DFT results

Formula	Space group	Theory	C_V(298 K) from r2SCAN harmonic phonons [J/(mol K)]
Be₂NiRu	Fm3̄m	r2SCAN, harmonic, at constant volume	79.6
Th4CS3	Cmmm	r2SCAN, harmonic, at constant volume	182.4
HfO₁₂S₄Zr₇	P222₁	r2SCAN, harmonic, at constant volume	470
BaBi₂CsNb₃O₁₂	R32	r2SCAN, harmonic, at constant volume	378